{"compound": "ordered Sr3SbAs0.5P0.5", "space_group": "P21/c", "method": "r2SCAN+rVV10", "vib. entropy (50 K) [J/(mol K)]": 40.5, "vib. entropy (100 K) [J/(mol K)]": 97.0, "vib. entropy (200 K) [J/(mol K)]": 172.0, "vib. entropy (298 K) [J/(mol K)]": 219.5, "vib. entropy (600 K) [J/(mol K)]": 305.5, "vib. entropy (1000 K) [J/(mol K)]": 369.0}
{"compound": "Ag1 Ba1 F1 S1", "space_group": "P4/nmm", "method": "r2SCAN", "vib. entropy (50 K) [J/(mol K)]": 24.8, "vib. entropy (100 K) [J/(mol K)]": 61.6, "vib. entropy (200 K) [J/(mol K)]": 117.2, "vib. entropy (298 K) [J/(mol K)]": 154.0, "vib. entropy (600 K) [J/(mol K)]": 222.0, "vib. entropy (1000 K) [J/(mol K)]": 272.4}